When HoLaS$_3$ [P2$_1$/m] is calculated with HSE06 (remark: 4f levels left out), the calculated min. direct gap is 1.49 eV.
We ran r2SCAN+rVV10 on zinc rhodium oxide (100) with a Cu$_2$ZnGeTe$_4$ (001) overlayer and found that its work of separation (WoS) is 2.13 J/m2 and its shortest nearest-neighbour distance across the interface is 1.75 angstrom.
We ran r2SCAN on a defect pair of As replacing Si and a vacancy on the Si sublattice in 4H-CSi [P6$_3$mc] (remark: As_Si–v_Si(+1) can rearrange into a lower defect; As_Si–v_Si(0) can rearrange into a lower defect; As_Si–v_Si can rearrange into a lower defect) and found that its transition level ε(+1/0) measured from the VBM is 0.42 eV.
When Ag$_2$BeSnTe$_4$(100) [I-42m] (9.1 Å slab) is calculated with HSE06 (remark: doubtful: it includes the strain energy of another functional's geometry), the surface energy γ is 0.4 J/m2.
We ran r2SCAN on Ca$_2$RhSn$_8$ [P4/mmm] and found that its density of states at the Fermi level is 0.25 per eV per atom.
When CaSb$_6$Y$_5$ [C2/m] is calculated with r2SCAN+rVV10, the calcium electric field gradient (V$_{zz}$) is 0.02 ×10²¹ V/m².
We ran PBEsol on AlGa$_4$Sr [P6/mmm] and found that its lowest zone-center optical phonon frequency (negative if imaginary) is 60.15 cm-1, its 300 K lattice-scattering resistivity in the basal plane is 13.73 μΩ-cm, its ρ$_c$ (phonon-limited, 300 K) is 43.97 μΩ-cm, its electron-phonon coupling parameter is 0.742 and its mean free path of electrons at 300 K is 6.550 nm.
We ran r2SCAN on GdCuO2 [P63/mmc] (at 300 K) and found that its grain-interior phonon thermal conductivity parallel to a at 100 nm grain size is 7.0 W/mK, its lattice thermal conductivity along the b axis within a single 100 nm grain is 7.0 W/mK and its c-axis lattice thermal conductivity of a single 100 nm grain is 7.5 W/mK.
We ran r2SCAN on MgInSn2 [P4/mmm] and found that its unscreened free-electron (Drude) plasma energy is 8.58 eV, its lowest unscreened intraband plasma energy over electric-field directions is 7.58 eV, its lowest plasmon energy is 12.45 eV, its LSPR quality factor −ε′/ε″ (λ = 633 nm) is 1.2, its percentage of solar radiation absorbed by an opaque slab is 16 % and its VLT (10 nm film) is 12 %.
We ran r2SCAN+rVV10 on Ca$_3$Se$_2$Te [Immm] and found that its incompressibility is 49 GPa.
We ran r2SCAN on PtRh$_2$Y$_4$ [R-3m] and found that its imaginary part of the interband dielectric function at 0.5 eV is 52, its imaginary part of the interband dielectric function at 0.75 eV is 38, its imaginary part of the interband dielectric function at 1 eV is 28, its imaginary part of the interband dielectric function at 1.25 eV is 23, its imaginary part of the interband dielectric function at 1.5 eV is 21 and its imaginary part of the interband dielectric function at 2 eV is 18.
We ran r2SCAN on Ac$_2$MnPuS$_6$ [R-3] and found that its average electron effective mass is 5.70 m_e.
When AlHf$_2$Pd$_2$ [P4/mbm] is calculated with r2SCAN, the mean imaginary part of the interband dielectric function from 800 to 2500 nm is 36.
When Cu2Te3 [C2/m] is calculated with r2SCAN+rVV10, the distance between nearest copper atoms is 2.36 angstrom and the minimum Cu–Te interatomic distance is 2.50 angstrom.
When alfredopetrovite (Al$_2$(SeO$_3$)$_3$·6H$_2$O) is calculated with r2SCAN+rVV10, the DOS effective mass m$_d$* of the conduction band is 8.9 m_e, the N$_c$ at 300 K is 6.7e+20 per cm³, the energy separation to the next conduction band is 0.00 eV, the hole eff. mass is 13 m_e, the DOS effective mass m*$_{DOS}$ (holes) is 17 m_e and the effective DOS N$_v$ (T = 300 K) is 1.7e+21 per cm³.
We ran r2SCAN on PRuSc [P-62m] and found that its phonon cut-off frequency ν$_{max}$ is 416 cm-1, its centroid of the phonon DOS is 236 cm-1, its Debye temperature Θ$_D$ based on the mean phonon frequency ⟨ω⟩ is 453 K, its largest phonon band gap is 0 cm-1, its vibrational zero-point energy is 43.9 meV per atom and its gravimetric heat capacity at constant volume (298 K) is 0.375 kJ/(kg K).